Simulation summary

Y<sub>6</sub>PtS<sub>4</sub> (Cmcm) was studied in r2SCAN meta-GGA, where its cohesive energy E<sub>c</sub> including the spin-orbit interaction equals 5.69 eV/atom.